r2SCAN+rVV10 predicts that cubic RbF(100) on a monoclinic Bi2In4S9(101) substrate, fit 2 has a work of separation of 0.317 J/m², a shortest distance across of 2.47 Å and an interface dipole of -0.840 eV.
r2SCAN+rVV10 predicts that cubic Ag(111) on an orthorhombic BiNbO4(010) substrate (remark: this method failed a lab check: work of separation) has a work of separation of 0.446 J/m².
r2SCAN+rVV10 gives Pm-3n V3Sb(100) on Pnma NiGe(001) a work of separation of 3.14 J/m², a shortest distance across of 2.29 Å and a contact potential of -1.02 eV.
r2SCAN+rVV10 gives cubic Sr3BiN(110) on a trigonal Ba3MgNb2O9(11-20) substrate a work of separation of 0.741 J/m² and a shortest distance across of 2.48 Å.